Computed values

Calculations on F_Se in Mg3TeSe2 (Cc) (Wyckoff site 4a, x = 0.39, y = 0.25, z = 0.63) with r2SCAN+rVV10 with HSE06 band edges yield a transition level above valence band (+1/0) of 2.44 eV, a transition level below conduction band (+1/0) of 0.81 eV, a transition level above valence band (0/-1) of 2.59 eV and a transition level below conduction band (0/-1) of 0.65 eV.

Calculations on YZn11Ga (C2/m) with r2SCAN yield a permittivity at 633 nm (ε1) of -4.3 and a permittivity at 633 nm (ε2) of 46.

With r2SCAN, we obtain for Sr2Cu2ZrS5 (C2/m) a hole mass (along b) of 0.44 m_e, a hole mass (at 6° from c) of 1.3 m_e and a hole mass (at 6° from the normal to the bc plane) of 1.9 m_e.

Calculations on CaLaPd4In2 (P-6m2) with r2SCAN yield a field gradient Vzz (Ca) of -1.95 ×10²¹ V/m², a field gradient's asymmetry (Ca) of 0.00, a quadrupole coupling size (Ca) of 1.92 MHz, a highest NQR line (Ca) of 0.411 MHz, a field gradient Vzz (La) of -8.19 ×10²¹ V/m² and a field gradient's asymmetry (La) of 0.00.

With r2SCAN, we obtain for Hf4BN2 (R-3m) a volume of 14 Å³/atom.

Calculations on a (110)-oriented surface of Al2SbP (I-42d) (Al termination above SbP, from the bulk band edges) with HSE06 yield a surface ionization energy of 5.6 eV.

With r2SCAN, we obtain for a (100)-oriented surface of Pb2ZrTiO6 (I4mm) (2 O termination above Pb2ZrTiO2, from the bulk band edges) a surface electron affinity of 2.3 eV.

With r2SCAN+U and PBEsol+U, we obtain for UNCl (P4/nmm) a strongest infrared line of 332 cm-1, a strongest infrared line's intensity of 3127 km/mol, a total infrared intensity of 4038 km/mol and a highest polar longitudinal frequency of 618 cm-1.